Calculated properties

formula & symmetry & method & permittivity at 633 nm (ε1) & permittivity at 633 nm (ε2) \\
\hline
GdAuPb & F-43m & r²SCAN & 5.8 & 27 \\
Rh$_{3}$PdSn$_{2}$ & Cmmm & r²SCAN & -2.6 & 23 \\
NiPd$_{3}$Zn$_{12}$ & P4/mmm & r²SCAN & -5.7 & 9.4 \\
La$_{6}$RhP$_{2}$S$_{3}$ & C2/m & r2SCAN+rVV10 & 5.9 & 4.7 \\
Au$_{6}$ZnGa$_{2}$ & C2/m & r²SCAN & -23 & 16 \\
Er2Mo3Si4 & P21/c & r²SCAN & 6.9 & 19 \\
TaNb$_{2}$Zn & P4mm & r²SCAN & -4.7 & 28 \\
La$_{6}$Mg$_{23}$Bi & Fm$\bar{3}$m & r²SCAN & -12 & 21 \\
CaAcZn2 & Fm-3m & r²SCAN & -3.3 & 21 \\
ordered Ba$_{0.25}$Ca$_{0.75}$Zn & P4/mmm & r²SCAN & -5.8 & 13 \\
YRh$_{2}$Zn$_{10}$ & Fmmm & r²SCAN & -10 & 15 \\
Ba2Zn3AlGe4 & P-4m2 & r²SCAN & 9.3 & 21 \\
ScNiIn$_{2}$ & I4/mmm & r²SCAN & -5.5 & 21 \\
BaAu11Si & C2/m & r²SCAN & -12 & 16 \\
ZrCuGa$_{2}$ & P4/mmm & r²SCAN & 7.2 & 15 \\
Ca$_{2}$Ni$_{3}$Ge & P6$_{3}$/mmc & r²SCAN & -6.0 & 14 \\